Computed values

r2SCAN+U run on Cs2CdNiF6 [Fm-3m] finished: nearest neighbours (Ni–F) = 2.05 Å, nearest neighbours (Cd–F) = 2.27 Å, nearest neighbours (Cs–F) = 3.06 Å
r2SCAN run on Rb2PuO2F4 [C2/m] finished: nearest neighbours (Pu–O) = 1.77 Å, nearest neighbours (Pu–F) = 2.20 Å, nearest neighbours (Rb–F) = 2.86 Å
r2SCAN+rVV10 run on rhombohedral Cs2KNpCl6 [R-3m] finished: nearest neighbours (Np–Cl) = 2.71 Å, nearest neighbours (K–Cl) = 2.93 Å, nearest neighbours (Cs–Cl) = 3.83 Å
r2SCAN run on cubic NdCd [Pm-3m] finished: nearest neighbours (Nd–Cd) = 3.33 Å
r2SCAN run on Y4Sn2N [I4/mmm] finished: nearest neighbours (Y–N) = 2.34 Å, nearest neighbours (Y–Sn) = 3.15 Å
r2SCAN+rVV10 run on trigonal LiBaLaCl6 [P-31c] finished: nearest neighbours (Li–Cl) = 2.59 Å, nearest neighbours (La–Cl) = 2.79 Å, nearest neighbours (Ba–Cl) = 3.07 Å
r2SCAN+U+rVV10 run on rhombohedral K3Na3VCl8 [R-3m] finished: nearest neighbours (V–Cl) = 2.54 Å, nearest neighbours (Na–Cl) = 2.79 Å, nearest neighbours (K–Cl) = 3.05 Å
r2SCAN run on orthorhombic Pd2RuTe2 [Ibam] finished: nearest neighbours (Ru–Te) = 2.57 Å, nearest neighbours (Pd–Te) = 2.63 Å
r2SCAN run on tetragonal Mn5Pd4Au [P4/mmm] finished: nearest neighbours (Mn–Pd) = 2.71 Å, nearest neighbours (Mn–Au) = 2.82 Å
r2SCAN+rVV10 run on trigonal WMoSeS3 [P3m1] finished: nearest neighbours (Mo–S) = 2.41 Å, nearest neighbours (W–S) = 2.41 Å, nearest neighbours (Mo–Se) = 2.51 Å
r2SCAN+rVV10 run on monoclinic BaTe2 [C2/c] finished: nearest neighbours (Te–Te) = 2.84 Å, nearest neighbours (Ba–Te) = 3.51 Å
r2SCAN run on orthorhombic La3Cu [Pnma] finished: nearest neighbours (La–Cu) = 2.96 Å
r2SCAN+rVV10 run on monoclinic Li3SmTb2Te6 [C2/m] finished: nearest neighbours (Li–Te) = 3.01 Å, nearest neighbours (Tb–Te) = 3.08 Å, nearest neighbours (Sm–Te) = 3.12 Å
r2SCAN run on orthorhombic Y4CoSn8 [Pmm2] finished: nearest neighbours (Co–Sn) = 2.45 Å, nearest neighbours (Sn–Sn) = 2.93 Å, nearest neighbours (Y–Sn) = 3.16 Å
r2SCAN run on orthorhombic Zr2N2Te [Immm] finished: nearest neighbours (Zr–N) = 2.15 Å, nearest neighbours (Zr–Te) = 2.99 Å
r2SCAN run on NaHoP4O12 [P21/c] finished: nearest neighbours (P–O) = 1.48 Å, nearest neighbours (Ho–O) = 2.29 Å, nearest neighbours (Na–O) = 2.35 Å
r2SCAN+rVV10 run on BaSrMgS3 [Pnma] finished: nearest neighbours (Mg–S) = 2.40 Å, nearest neighbours (Sr–S) = 3.08 Å, nearest neighbours (Ba–S) = 3.11 Å
r2SCAN run on hexagonal Ca2Mg6Sn3 [P-62m] finished: nearest neighbours (Mg–Sn) = 2.81 Å, nearest neighbours (Ca–Sn) = 3.54 Å
r2SCAN run on Sr3La2PuN6 [C2/m] finished: nearest neighbours (Pu–N) = 2.18 Å, nearest neighbours (La–N) = 2.53 Å, nearest neighbours (Sr–N) = 2.61 Å
r2SCAN run on WMoC2 [Imm2] finished: nearest neighbours (W–C) = 2.19 Å, nearest neighbours (Mo–C) = 2.20 Å
r2SCAN+U run on orthorhombic NiP2TeO9 [Pnma] finished: nearest neighbours (P–O) = 1.49 Å, nearest neighbours (Te–O) = 1.82 Å, nearest neighbours (Ni–O) = 1.99 Å
r2SCAN+rVV10 run on hexagonal K2Zn2BiAs [P-6m2] finished: nearest neighbours (Zn–As) = 2.57 Å, nearest neighbours (Zn–Bi) = 2.57 Å, nearest neighbours (K–Zn) = 3.54 Å
r2SCAN run on Fe5Co [Cmmm] finished: nearest neighbours (Fe–Co) = 2.44 Å, nearest neighbours (Fe–Fe) = 2.47 Å
r2SCAN+rVV10 run on trigonal AgCu2Se2 [P-3m1] finished: nearest neighbours (Cu–Se) = 2.33 Å, nearest neighbours (Ag–Cu) = 2.74 Å